First-principles data

Formula; Symmetry; Case; Theory; Remark; Result
zinc-blende BP; F-43m; holes; HSE06 + SOC; -; "peak thermoelectric power factor per relaxation time at 300 K 14 ×10¹⁰ W/(m K² s); peak thermoelectric power factor per relaxation time at 600 K 41 ×10¹⁰ W/(m K² s); peak thermoelectric power factor per relaxation time at 900 K 73 ×10¹⁰ W/(m K² s)"
lanthanum tin oxide (La₃SnO₆); Cmc2₁; hole-type charge carriers; r2SCAN + SOC; The undoped crystal's own electrons and holes change the coefficient by 10 μV/K or more up to 10²⁰ per cm³ at 300 K, up to 10²⁰ at 600 K and up to 10²¹ at 900 K, and the second set's often at heavier doping and lower temperature too. Those values, of which some even have their sign reversed, hang on the overlap, and on giving electrons and holes the same relaxation time. r2SCAN can close a real gap. HSE06 gives these bands no gap; "peak thermoelectric power factor per relaxation time at 300 K 0.84 ×10¹⁰ W/(m K² s); peak thermoelectric power factor per relaxation time at 600 K 0.094 ×10¹⁰ W/(m K² s); peak thermoelectric power factor per relaxation time at 900 K 0.022 ×10¹⁰ W/(m K² s)"
cesium silver selenide (CsAg₃Se₂); C2/m; n-type conduction; HSE06 + SOC; -; "peak thermoelectric power factor per relaxation time at 300 K 1.9 ×10¹⁰ W/(m K² s); peak thermoelectric power factor per relaxation time at 600 K 5.1 ×10¹⁰ W/(m K² s)"
lithium gallium molybdenum oxide (LiGaMo₂O₈); P-1; n-type conduction; HSE06 + SOC; The electrons are so heavy that they may hop rather than move in bands, which the calculation assumes; "peak thermoelectric power factor per relaxation time at 300 K 8.2 ×10¹⁰ W/(m K² s); peak thermoelectric power factor per relaxation time at 600 K 9.9 ×10¹⁰ W/(m K² s); peak thermoelectric power factor per relaxation time at 900 K 10 ×10¹⁰ W/(m K² s)"
marcasite-type RuSb2; Pnnm; electrons; HSE06 + SOC; -; "peak thermoelectric power factor per relaxation time at 300 K 7.9 ×10¹⁰ W/(m K² s); peak thermoelectric power factor per relaxation time at 600 K 23 ×10¹⁰ W/(m K² s); peak thermoelectric power factor per relaxation time at 900 K 42 ×10¹⁰ W/(m K² s)"
Bi2TeS2; R3m; holes; HSE06 + SOC; -; largest ratio of power factor to scattering time at 600 K with a thermopower of at least 100 μV/K in magnitude 25 ×10¹⁰ W/(m K² s)
AgAsO₄Sr; Cmcm; n-type conduction; r2SCAN + SOC; -; "peak thermoelectric power factor per relaxation time at 300 K 2.6 ×10¹⁰ W/(m K² s); peak thermoelectric power factor per relaxation time at 600 K 7.3 ×10¹⁰ W/(m K² s); peak thermoelectric power factor per relaxation time at 900 K 13 ×10¹⁰ W/(m K² s)"
C₁₀H₁₄CuIS₂; C2/m; n-type conduction; r2SCAN + SOC; -; "peak thermoelectric power factor per relaxation time at 300 K 5.3 ×10¹⁰ W/(m K² s); peak thermoelectric power factor per relaxation time at 600 K 5.4 ×10¹⁰ W/(m K² s)"
Cl₃La₂N; Ibam; n-type conduction; HSE06 + SOC; -; "peak thermoelectric power factor per relaxation time at 300 K 11 ×10¹⁰ W/(m K² s); peak thermoelectric power factor per relaxation time at 600 K 26 ×10¹⁰ W/(m K² s); peak thermoelectric power factor per relaxation time at 900 K 36 ×10¹⁰ W/(m K² s)"
indium gallium arsenide (In₂GaAs₃); I-4m2; hole-type charge carriers; r2SCAN + SOC; The undoped crystal's own electrons and holes change the coefficient by 10 μV/K or more up to 10¹⁹ per cm³ at 600 K and up to 10¹⁹ at 900 K, and the second set's often at heavier doping and lower temperature too. Those values, of which some even have their sign reversed, hang on the gap, and on giving electrons and holes the same relaxation time. r2SCAN usually makes a gap too narrow. HSE06 gives these bands a gap of 0.49 eV; "largest ratio of power factor to scattering time at 300 K with a thermopower of at least 100 μV/K in magnitude 5.8 ×10¹⁰ W/(m K² s); largest ratio of power factor to scattering time at 600 K with a thermopower of at least 100 μV/K in magnitude 25 ×10¹⁰ W/(m K² s)"
Ag3SiF7; Cm; electrons; HSE06 + SOC; -; "peak thermoelectric power factor per relaxation time at 300 K 3.3 ×10¹⁰ W/(m K² s); peak thermoelectric power factor per relaxation time at 600 K 9.0 ×10¹⁰ W/(m K² s); peak thermoelectric power factor per relaxation time at 900 K 16 ×10¹⁰ W/(m K² s)"
PrRh3C; Pm-3m; electrons; r2SCAN + SOC; The undoped crystal's own electrons and holes change the coefficient by 10 μV/K or more up to 10²¹ per cm³ at 300 K, up to 10²¹ at 600 K and up to 10²¹ at 900 K, and the second set's often at heavier doping and lower temperature too. Those values hang on the overlap, and on giving electrons and holes the same relaxation time. r2SCAN can close a real gap. In the DFT code and without spin-orbit coupling, HSE06 gives these bands no gap; "peak thermoelectric power factor per relaxation time at 300 K 0.71 ×10¹⁰ W/(m K² s); peak thermoelectric power factor per relaxation time at 600 K 2.9 ×10¹⁰ W/(m K² s); peak thermoelectric power factor per relaxation time at 900 K 5.8 ×10¹⁰ W/(m K² s)"
gallium vanadium oxide (GaV₃O₉); C2/c; hole-type charge carriers; r2SCAN + SOC; The holes are so heavy that they may hop rather than move in bands, which the calculation assumes; "peak thermoelectric power factor per relaxation time at 300 K 8.3 ×10¹⁰ W/(m K² s); peak thermoelectric power factor per relaxation time at 600 K 9.1 ×10¹⁰ W/(m K² s); peak thermoelectric power factor per relaxation time at 900 K 9.6 ×10¹⁰ W/(m K² s)"
GeLi₂S₄Zn; Pc; n-type conduction; HSE06 + SOC; -; "peak thermoelectric power factor per relaxation time at 300 K 20 ×10¹⁰ W/(m K² s); peak thermoelectric power factor per relaxation time at 600 K 36 ×10¹⁰ W/(m K² s); peak thermoelectric power factor per relaxation time at 900 K 44 ×10¹⁰ W/(m K² s)"
PdPt3Se8; R-3m; holes; r2SCAN + SOC; The undoped crystal's own electrons and holes change the coefficient by 10 μV/K or more up to 10²⁰ per cm³ at 300 K, up to 10²⁰ at 600 K and up to 10²¹ at 900 K, and the second set's often at heavier doping and lower temperature too. Those values, of which some even have their sign reversed, hang on the overlap, and on giving electrons and holes the same relaxation time. r2SCAN can close a real gap. HSE06 gives these bands a gap of 0.06 eV; "peak thermoelectric power factor per relaxation time at 300 K 7.1 ×10¹⁰ W/(m K² s); peak thermoelectric power factor per relaxation time at 600 K 19 ×10¹⁰ W/(m K² s); peak thermoelectric power factor per relaxation time at 900 K 25 ×10¹⁰ W/(m K² s)"
calcium silver phosphide (CaAgP); P-62m; hole-type charge carriers; HSE06 + SOC; -; "peak thermoelectric power factor per relaxation time at 300 K 2.4 ×10¹⁰ W/(m K² s); peak thermoelectric power factor per relaxation time at 600 K 6.1 ×10¹⁰ W/(m K² s); peak thermoelectric power factor per relaxation time at 900 K 11 ×10¹⁰ W/(m K² s)"
AsBePSn; I2₁2₁2₁; n-type conduction; HSE06 + SOC; -; "largest ratio of power factor to scattering time at 300 K with a thermopower of at least 100 μV/K in magnitude 7.7 ×10¹⁰ W/(m K² s); largest ratio of power factor to scattering time at 600 K with a thermopower of at least 100 μV/K in magnitude 32 ×10¹⁰ W/(m K² s)"
ST12 germanium; -; hole-type charge carriers; HSE06 + SOC; -; "peak thermoelectric power factor per relaxation time at 300 K 22 ×10¹⁰ W/(m K² s); peak thermoelectric power factor per relaxation time at 600 K 56 ×10¹⁰ W/(m K² s); peak thermoelectric power factor per relaxation time at 900 K 88 ×10¹⁰ W/(m K² s)"
Ca3Te2Se; Immm; electrons; HSE06 + SOC; -; "peak thermoelectric power factor per relaxation time at 300 K 10 ×10¹⁰ W/(m K² s); peak thermoelectric power factor per relaxation time at 600 K 27 ×10¹⁰ W/(m K² s); peak thermoelectric power factor per relaxation time at 900 K 46 ×10¹⁰ W/(m K² s)"
Ba3TeS2; P-3m1; electrons; r2SCAN + SOC; -; "peak thermoelectric power factor per relaxation time at 300 K 10 ×10¹⁰ W/(m K² s); peak thermoelectric power factor per relaxation time at 600 K 29 ×10¹⁰ W/(m K² s); peak thermoelectric power factor per relaxation time at 900 K 49 ×10¹⁰ W/(m K² s)"
laitakarite (Bi₄Se₃); -; n-type conduction; HSE06 + SOC; -; "peak thermoelectric power factor per relaxation time at 300 K 12 ×10¹⁰ W/(m K² s); peak thermoelectric power factor per relaxation time at 600 K 30 ×10¹⁰ W/(m K² s); peak thermoelectric power factor per relaxation time at 900 K 42 ×10¹⁰ W/(m K² s)"
CdCu₂GeSSe₃; Cm; n-type conduction; r2SCAN + SOC; The undoped crystal's own electrons and holes change the coefficient by 10 μV/K or more up to 10¹⁸ per cm³ at 600 K and up to 10¹⁹ at 900 K, and the second set's often at heavier doping and lower temperature too. Those values hang on the gap, and on giving electrons and holes the same relaxation time. r2SCAN usually makes a gap too narrow. HSE06 gives these bands a gap of 0.97 eV; "largest ratio of power factor to scattering time at 300 K with a thermopower of at least 100 μV/K in magnitude 0.94 ×10¹⁰ W/(m K² s); largest ratio of power factor to scattering time at 600 K with a thermopower of at least 100 μV/K in magnitude 2.9 ×10¹⁰ W/(m K² s)"
chalcopyrite magnesium silicon diphosphide; I-42d; n-type conduction; HSE06 + SOC; -; "largest ratio of power factor to scattering time at 300 K with a thermopower of at least 100 μV/K in magnitude 2.4 ×10¹⁰ W/(m K² s); largest ratio of power factor to scattering time at 600 K with a thermopower of at least 100 μV/K in magnitude 7.4 ×10¹⁰ W/(m K² s); largest ratio of power factor to scattering time at 900 K with a thermopower of at least 100 μV/K in magnitude 37 ×10¹⁰ W/(m K² s)"
O₄S₃Y₄; Amm2; n-type conduction; r2SCAN + SOC; -; "peak thermoelectric power factor per relaxation time at 300 K 15 ×10¹⁰ W/(m K² s); peak thermoelectric power factor per relaxation time at 600 K 38 ×10¹⁰ W/(m K² s); peak thermoelectric power factor per relaxation time at 900 K 62 ×10¹⁰ W/(m K² s)"
Na2PtF6; P321; electrons; HSE06 + SOC; The electrons are so heavy that they may hop rather than move in bands, which the calculation assumes; "peak thermoelectric power factor per relaxation time at 300 K 3.6 ×10¹⁰ W/(m K² s); peak thermoelectric power factor per relaxation time at 600 K 2.7 ×10¹⁰ W/(m K² s); peak thermoelectric power factor per relaxation time at 900 K 2.0 ×10¹⁰ W/(m K² s)"
MoP₂ (molybdenum diphosphide); Cmc2₁; hole-type charge carriers; r2SCAN + SOC; The undoped crystal's own electrons and holes change the coefficient by 10 μV/K or more up to 10²¹ per cm³ at 300 K, up to 10²¹ at 600 K and up to 10²¹ at 900 K, and the second set's often at heavier doping and lower temperature too. Those values, of which some even have their sign reversed, hang on the overlap, and on giving electrons and holes the same relaxation time. r2SCAN can close a real gap. HSE06 gives these bands no gap; "peak thermoelectric power factor per relaxation time at 300 K 0.015 ×10¹⁰ W/(m K² s); peak thermoelectric power factor per relaxation time at 600 K 0.018 ×10¹⁰ W/(m K² s); peak thermoelectric power factor per relaxation time at 900 K 0.012 ×10¹⁰ W/(m K² s)"
CsLaS2; R-3m; holes; HSE06 + SOC; -; "peak thermoelectric power factor per relaxation time at 300 K 24 ×10¹⁰ W/(m K² s); peak thermoelectric power factor per relaxation time at 600 K 45 ×10¹⁰ W/(m K² s); peak thermoelectric power factor per relaxation time at 900 K 56 ×10¹⁰ W/(m K² s)"
silver oxide (Ag₃O); P-31m; n-type conduction; HSE06 + SOC; -; "peak thermoelectric power factor per relaxation time at 300 K 11 ×10¹⁰ W/(m K² s); peak thermoelectric power factor per relaxation time at 600 K 26 ×10¹⁰ W/(m K² s); peak thermoelectric power factor per relaxation time at 900 K 37 ×10¹⁰ W/(m K² s)"
Ca₂NCl (calcium nitride chloride); R-3m; n-type conduction; HSE06 + SOC; -; "peak thermoelectric power factor per relaxation time at 300 K 11 ×10¹⁰ W/(m K² s); peak thermoelectric power factor per relaxation time at 600 K 31 ×10¹⁰ W/(m K² s); peak thermoelectric power factor per relaxation time at 900 K 56 ×10¹⁰ W/(m K² s)"
γ-tristrontium tungstate; -; hole-type charge carriers; HSE06; The holes are so heavy that they may hop rather than move in bands, which the calculation assumes; "peak thermoelectric power factor per relaxation time at 300 K 1.3 ×10¹⁰ W/(m K² s); peak thermoelectric power factor per relaxation time at 600 K 1.5 ×10¹⁰ W/(m K² s); peak thermoelectric power factor per relaxation time at 900 K 1.9 ×10¹⁰ W/(m K² s)"
cesium palladium chloride (CsPdCl₃); Ibam; n-type conduction; HSE06 + SOC; -; peak thermoelectric power factor per relaxation time at 300 K 10 ×10¹⁰ W/(m K² s)
LiSrAl₃N₄ (strontium lithium aluminum nitride); P-1; n-type conduction; r2SCAN + SOC; -; "peak thermoelectric power factor per relaxation time at 300 K 11 ×10¹⁰ W/(m K² s); peak thermoelectric power factor per relaxation time at 600 K 31 ×10¹⁰ W/(m K² s); peak thermoelectric power factor per relaxation time at 900 K 45 ×10¹⁰ W/(m K² s)"